When RbBe2B2O4(BO3) (Pmn21, orthorhombic) is calculated with r2SCAN (remark: signs depend on the cell's orientation), the piezoelectric strain coefficient d15 is 2.1 pC/N, the piezoelectric strain coefficient d24 is 5.4 pC/N, the piezoelectric strain coefficient d31 is 1.3 pC/N, the piezoelectric strain coefficient d32 is -3.8 pC/N and the piezoelectric strain coefficient d33 is 0.9 pC/N.
When NiAuSe2 (R-3m, rhombohedral) is calculated with r2SCAN, the average interband ε₂ between 800 and 2500 nm is 14.
We ran r2SCAN on the (112) Sc2ZrMoO8 surface (Cmmm, orthorhombic) (top layer O, then 3 O, from the bulk band edges) and found that its CBM depth below vacuum is 5.29 eV.
We ran r2SCAN on VWP4 (Cm) and found that its formation enthalpy is -0.53 eV per atom.
When P-4m2 Si3Ge(112) [diamond structure (110)] on a R-3m GeSb2Te4(0001) substrate is calculated with r2SCAN+rVV10, the ideal work of separation (W_sep) is 0.587 J/m², the closest atomic contact across the interface is 2.56 angstrom and the interface dipole Δ is 0.308 eV.
When Ba3Sn13 (Amm2, orthorhombic) is calculated with r2SCAN, the formation enthalpy is -0.28 eV per atom.
When SrCaFe(PO4)2 (P-1, triclinic) is calculated with r2SCAN+U, the stiffness coefficient c24 is -1.1 GPa, the stiffness coefficient c25 is 3.2 GPa, the stiffness coefficient c26 is 8.7 GPa, the stiffness coefficient c34 is 13.0 GPa, the stiffness coefficient c35 is 8.0 GPa and the stiffness coefficient c36 is 2.9 GPa.
When Ni(VO)2(PO4)2 (P21/c, monoclinic) is calculated with HSE06, the calculated electronic band gap is 3.32 eV.
We ran r2SCAN on CaRhTeO6 (P312) and found that its in-plane (ab) electron effective mass is 6.6 mₑ and its me* along c is 30 mₑ.
When V14FeRu (P4/mmm, tetragonal) is calculated with r2SCAN, the 3d orbital population per V atom (occupied states) is 4.0, the EF-referenced center of mass of the occupied V 3d partial DOS is -1.44 eV, the 3d orbital population per Fe atom (occupied states) is 6.8, the EF-referenced center of mass of the occupied Fe 3d partial DOS is -2.13 eV, the 4d orbital population per Ru atom (occupied states) is 7.3 and the EF-referenced center of mass of the occupied Ru 4d partial DOS is -3.18 eV.
We ran r2SCAN on LaMgAgSn2 (I-4m2, tetragonal) and found that its resistivity–mean free path product along the worst axis is 26.9 ×10⁻¹⁶ Ω m².
When Sr2ScAlO5 (Cmc21, orthorhombic) (at 600 kelvin) is calculated with r2SCAN, the cutoff frequency for 50% of the phonon heat transport in 100 nm grains is 99 1/cm and the cutoff frequency for 90% of the phonon heat transport in 100 nm grains is 433 1/cm.
We ran r2SCAN+rVV10 with HSE06 band edges on Sb vacancy in Ga4SbAs3 (P-43m) (in the growth that favours it most) (remark: further charges may be stable) and found that its formation energy in the +3 charge state with the Fermi level at the valence band maximum is 2.98 eV, its formation energy in the +2 charge state with the Fermi level at the valence band maximum is 2.83 eV, its formation energy in the +1 charge state with the Fermi level at the valence band maximum is 2.25 eV, its formation energy in the 0 charge state with the Fermi level at the valence band maximum is 2.67 eV, its formation energy in the -1 charge state with the Fermi level at the valence band maximum is 2.98 eV and its formation energy in the -2 charge state with the Fermi level at the valence band maximum is 4.29 eV.
When Ta2Al (I41/amd, tetragonal) is calculated with r2SCAN, the shear modulus is 63.4 GPa, the Young modulus is 170 GPa, the Poisson's ratio (μ) is 0.34, the density ρ is 12.6 g/cm³, the B is 180 GPa and the universal elastic anisotropy index is 7.7. In the lab, Ta2Al (P42/mnm) shows a density of 12.774 g/cm³ (X-ray).
When MgHf2N3 (P-3m1, trigonal) is calculated with r2SCAN, the compression modulus is 220 GPa.
When Co2Pd2Pt (Immm) is calculated with r2SCAN+SOC, the spin-only saturation magnetization μ₀M_s is 0.88 T.
We ran r2SCAN shifted to the HSE06 gap on CaAgInF6 (P42nm, tetragonal) and found that its refractive index for 589 nm light polarised normal to the c axis is 1.49 and its refractive index n in the crystallographic c direction at λ = 589 nm is 1.51.
When free holes in β-LiGaO2 is calculated with HSE06+SOC, the S at carrier concentration 1e+18 cm⁻³ and T = 300 K is 596 μV/K, the S at carrier concentration 1e+19 cm⁻³ and T = 300 K is 399 μV/K, the S at carrier concentration 1e+20 cm⁻³ and T = 300 K is 216 μV/K and the S at carrier concentration 1e+21 cm⁻³ and T = 300 K is 106 μV/K.
We ran r2SCAN+U shifted to the HSE06 gap on SmCrTeO6 (P-31c) (remark: 4f levels left out) and found that its photon energy at which the direct absorption coefficient reaches 1 μm⁻¹ is 4.76 eV, its calculated absorption onset relative to the band gap is 0.28 eV, its α_dir(589 nm) is 0.00 per μm and its ideal solar conversion efficiency of a 0.5 micron thick PV cell without phonon-assisted absorption is 0.0 %.
When Sc3SeS (P2/m) is calculated with SevenNet-0 (machine-learned potential), the V/N is 20.8 Å³ per atom.
We ran r2SCAN on VPt2Zn (P4/mmm) and found that its shear modulus is 101 GPa, its Young modulus is 260 GPa, its Poisson's ratio (μ) is 0.29, its density ρ is 14.7 g/cm³, its B is 205 GPa and its universal elastic anisotropy index is 0.38.
When Mn3Fe (Pmmm, orthorhombic) is calculated with r2SCAN, the calculated electronic band gap is 0.00 eV.
We ran r2SCAN+SOC on Ga2MoO6 (P42/mnm, tetragonal) (remark: The undoped crystal's own electrons and holes change the coefficient by 10 μV/K or more up to 10¹⁸ per cm³ at 900 K, and the second set's often at heavier doping and lower temperature too. Those values hang on the gap, and on giving electrons and holes the same relaxation time. r2SCAN usually makes a gap too narrow. HSE06 gives these bands a gap of 2.00 eV) and found that its thermopower S (undoped, T = 600 K) is -387 μV/K and its thermopower S (undoped, T = 900 K) is -276 μV/K.
When Ni2ScSbO6 (R3, rhombohedral) is calculated with r2SCAN+U, the specific isochoric heat capacity cv at T = 298 K is 0.495 J/(g K).